Simulation summary

CaZrF6 (space group R-3) by PET-OMAD-S (machine-learned potential) -> average volume per atom 19.2 Å³/atom